First-principles data

compound; space group; case; theory; remark; result
Zn2SiO4; #122; Nd_Zn center; DFT-HSE06; 4f levels left out; "E(0/+) - E_VBM 4.67 eV; E_CBM - E(0/+) 0.06 eV"
SrAg2CuCl6; #1; -; r²SCAN+rVV10; -; magnetic moment per atom 0.00 μB/atom